First-principles data

[r²SCAN] InBa3P3 (Cmce): average volume per atom = 33 Å3/atom
[DFT-LDA] K6O2S (P-31m), at 3 GPa (remark: without LO-TO splitting): maximum zone-center phonon frequency (no LO-TO splitting) = 357 cm-1
[r2SCAN+rVV10] NpRbS2 (R-3m): calculated minimum direct energy gap = 0.55 eV, calculated E_g^SOC = 0.21 eV
[r²SCAN] SnHfO4 (I41/a): in-plane (ab) electron effective mass = 0.40 m_e, conduction-band effective mass along c = 0.50 m_e
[r²SCAN] In3AgZr5 (P63/mcm): V_zz at the Ag nucleus = -0.86 ×10²¹ V/m², η_Q(Ag) = 0.00, V_zz at the In nucleus = -6.54 ×10²¹ V/m², η_Q(In) = 0.72, magnitude of e²qQ/h at the In site = 122 MHz, max. NQR freq. (In) = 19.5 MHz
[N12] ordered Si0.5Ge0.125Sn0.375 (P3m1), -0.8% (0001) biaxial strain: near-Fermi-level density of states (DOS, window half-width ≈ 0.2 eV) = 0.019 states/eV per atom, E_strained − E_unstrained = 1.716 meV/atom, average in-plane normal stress (+ tensile, − compressive) = -1.280 GPa
[r²SCAN] AlZnON (Pmc21): mean static relative permittivity ε_s = 8.9, average polar optical phonon (POP) energy = 76 meV, mean energy of the phonon modes ⟨E_ph⟩ = 53 meV
[r2SCAN+rVV10] AgInSe2 (110)/InGaAs2 (112) [zincblende (110)], lattice match 2 (remark: not checked against measurements): barrier height for holes going from AgInSe2 to InGaAs2 = -0.40 eV, barrier height for electrons going from InGaAs2 to AgInSe2 = -0.29 eV